VO2 (Fm-3m) / r2SCAN+SOC (remark: another spin order may be lower) / net magnetic moment 1.00 μB per formula unit
tetragonal intermetallic YbGa6 (P4/nbm, tetragonal) / r2SCAN / net magnetic moment 0.00 μB per formula unit
tetragonal Ca2FeO3Br (P4/nmm, tetragonal) / rVV10 (remark: not the ground state) / net magnetic moment 4.22 μB per formula unit
CsIn4Sb5 (Pm) / r2SCAN+rVV10 / net magnetic moment 0.00 μB per formula unit
orthorhombic LaRhNH (Pmmm, orthorhombic) / r2SCAN / net magnetic moment 0.00 μB per formula unit
rhombohedral RbTa(BO3)2 (R-3c, rhombohedral) / r2SCAN / net magnetic moment 0.00 μB per formula unit
orthorhombic Mg2TcO4 (magnesium technetium oxide) (Imma, orthorhombic) / r2SCAN / net magnetic moment 3.00 μB per formula unit
monoclinic intermetallic W14Os3Ir15 (P2_1/m, monoclinic) / r2SCAN / net magnetic moment 0.00 μB per formula unit
monoclinic La2Ni2O5 (lanthanum nickel oxide) (C2/c, monoclinic) / HSE06 (remark: other calculations of this phase find no net moment) / net magnetic moment 2.00 μB per formula unit
cubic iron platinum (Pm-3m, cubic) / WC (remark: not the ground state) / net magnetic moment 3.40 μB per formula unit
Ca4Mg3H14 (P-62m) / r2SCAN+rVV10 / net magnetic moment 0.00 μB per formula unit
cubic intermetallic LiY12Co6 (Im-3, cubic) / r2SCAN (remark: the magnetic order is undecided) / net magnetic moment 0.16 μB per formula unit
KMo3S6 (P-62m) / r2SCAN+rVV10 (remark: the magnetic order is undecided) / net magnetic moment 0.00 μB per formula unit
triclinic intermetallic CoFe (P-1, triclinic) / PBE (remark: another spin order may be lower) / net magnetic moment 4.34 μB per formula unit
tetragonal intermetallic TiAu2Ga (P4/mmm, tetragonal) / PBEsol (remark: another spin order may be lower) / net magnetic moment 0.75 μB per formula unit
tetragonal MgMnSe2 (magnesium manganese selenide) (P4/mmm, tetragonal) / r2SCAN+SOC (remark: not the ground state) / net magnetic moment 4.99 μB per formula unit